Simulation summary

rhombohedral ZnPd2Sr (R-3m); r2SCAN+SOC; ΔH_f: -0.61 eV atom⁻¹
monoclinic Cu5ThSb3 (P2_1/m); r2SCAN+rVV10; ΔH_f: -0.29 eV atom⁻¹
hexagonal GaIrFe (P-62m); DFT (r2SCAN); ΔH_f: -0.27 eV atom⁻¹
tetragonal ordered Hf0.5Zr0.5PtPd2 (P4/mmm); SevenNet-0 (machine-learned potential); ΔH_f: -0.93 eV atom⁻¹
rhombohedral Al2Co5Mo (R-3m); DFT (LDA) (remark: doubtful: it includes the strain energy of another functional's geometry); ΔH_f: -0.15 eV atom⁻¹
tetragonal Ga2ZnZr (P4/mmm); DFT (r2SCAN); ΔH_f: -0.53 eV atom⁻¹
rhombohedral AlTi2C (R-3m); SOGGA11; ΔH_f: -0.81 eV atom⁻¹
orthorhombic Li2SiS3 (Cmc2_1); MACE-MPA-0 (machine-learned potential); ΔH_f: -1.06 eV atom⁻¹